Crystal, Space group, System, Functional, Remark, Result
BaCaAg4In2, R-3m, -, DFT (r2SCAN), -, "absorption cross section per particle volume (C_abs/V) for a small sphere immersed in water, 400 to 700 nm 36 μm²/μm³; absorption cross section per particle volume (C_abs/V) for a small sphere immersed in water, 700 to 1350 nm 5.7 μm²/μm³"
K4Ti3S14, C2/c, -, hybrid DFT (HSE06), -, calculated energy gap 2.24 eV
ZrTi3N4, Pm-3m, dilute Pd solute, DFT (r2SCAN), it replaces N, solute misfit volume 13.2 Å³ per solute atom
Ca3Au2Sn, P4/mmm, -, DFT (r2SCAN), -, imaginary dielectric function ε2 (interband only) at 0.5 eV 48; imaginary dielectric function ε2 (interband only) at 0.75 eV 20; imaginary dielectric function ε2 (interband only) at 1 eV 11; imaginary dielectric function ε2 (interband only) at 1.25 eV 14; imaginary dielectric function ε2 (interband only) at 1.5 eV 16; imaginary dielectric function ε2 (interband only) at 2 eV 8.1
Cu6InSn, Fm-3m, on the lattice of Ag6InSn, WC, -, average DOS within approximately ±0.2 eV of the Fermi level 0.384 states/eV per atom
TlInF6, Pmn2_1, -, DD-r2SCANH with spin-orbit coupling, -, calculated energy gap 6.20 eV
La2Al3Sn3, Pmmm, -, DFT (r2SCAN), -, "color coordinate L* 87; CIELAB a* (+ red, − green) 1; CIE b* 3; chroma in the CIE L*a*b* colour space 3"
SrMg2TcN4, Pmn2_1, -, DFT (r2SCAN), -, energy above the hull (EAH) 23 meV per atom; cohesive energy per atom 4.59 eV/atom; theoretical density 4.14 g/cm³
TlCa7YCu7F32, P2, -, r2SCAN+U, the magnetic order is undecided, net magnetic moment μ 0.02 μB per atom
IrO3F, Imma, -, r2SCAN+rVV10, -, theoretical density 6.63 g/cm³; signed distance to the hull of all other phases (positive above) 147 meV per atom; cohesive energy per atom 4.16 eV/atom; total density of states (TDOS) at EF 0.26 per eV per atom
V2CrSi6, C222, -, DFT (r2SCAN), -, shear modulus 164 GPa; Young's modulus 381 GPa; Poisson's ratio 0.16; theoretical density 4.85 g/cm³; bulk modulus (K) 185 GPa; universal anisotropy index A^U 0.03
Pd3Sn4(010), C2/m, "outermost layer Pd3Sn4, subsurface Pd3Sn4", DFT (r2SCAN), -, mean of the two principal surface stresses (tension positive) 1.3 N/m
KFeH4P4O14, P-1, -, r2SCAN+U+rVV10, -, mean atomic spin moment of iron including its induced spin density 5 μB
cubic Cs2AgInCl6, -, -, r2SCAN + SOC, -, spin splitting of the valence band 0.00 meV; linear spin-splitting coefficient for holes 0.00 eV Å; spin splitting of the conduction band 0.00 meV; CB spin-splitting coefficient α 0.00 eV Å
PbIBr, Pnma, Tm on Pb's site, r2SCAN+rVV10 with HSE06 band edges, further charges may be stable; 4f levels left out, ε(+1/-1) − Ev 2.85 eV; Ec − ε(+1/-1) 0.41 eV
Sr3SnOS4, Pa-3, -, DFT (r2SCAN), -, calculated lowest direct bandgap 2.76 eV